1. Ca3Zn2Si4 (C2/m): DFT-r2SCAN elastic constant (C44) 56.8 GPa, elastic constant (C55) 55.6 GPa, elastic constant (C66) 51.0 GPa, elastic constant (C15) -16.7 GPa, elastic constant (C25) -12.1 GPa, elastic constant (C35) -25.0 GPa